With DFT (r2SCAN), we obtain for FeCo2Pt8 intermetallic (C2/m, no. 12) a Fermi-level density of states of 0.78 per eV per atom.